Simulation summary

1. Fe6GaGe (P-6m2, no. 187): DFT-r2SCAN total magnetic moment 15.13 μB per formula unit
2. KAlH4 (potassium alanate) (P3221, no. 154): DFT-r2SCAN net magnetic moment 0.00 μB per formula unit
3. O4TaW (Cmmm, no. 65): r²SCAN+U magnetic moment 0.00 μB per formula unit
4. Co3RuSc2 (R-3m, no. 166): WC magnetic moment 2.22 μB per formula unit
5. CuFO (Pna21, no. 33): rVV10 magnetic moment 0.21 μB per formula unit
6. LaNb3O6 (Cm, no. 8): DFT-r2SCAN total spin moment 0.00 μB/formula unit
7. NScTi (R-3m, no. 166): DFT-r2SCAN (remark: the magnetic order is undecided) net moment 0.19 μB per formula unit
8. CdCsLiTe2 (P42/mmc, no. 131): r²SCAN+rVV10 total magnetic moment per formula unit 0.00 μB
9. InLiMg (P3m1, no. 156): DFT-r2SCAN magnetic moment 0.00 μB per formula unit
10. brunogeierite (Fe2GeO4): AM05 (remark: other calculations of this phase find no net moment) net moment 8.00 μB/formula unit
11. AgZn2Al (Pmm2): DFT-r2SCAN total magnetic moment per formula unit 0.00 μB
12. As6Hg7O18 (R32, no. 155): DFT-r2SCAN net moment 0.00 μB per formula unit
13. Hf3N2Sc (P-3m1, no. 164): DFT-r2SCAN net moment per formula unit 0.00 μB
14. NaLa2BiSe2 (P-3m1): rev-vdW-DF2 magnetic moment 0.00 μB/formula unit
15. AsLaMg2S5 (P21, no. 4): r²SCAN+rVV10 total spin moment 0.00 μB per formula unit
16. AlCu2Mn Heusler alloy (Fm-3m, no. 225): BEEF-vdW magnetic moment per formula unit 3.65 μB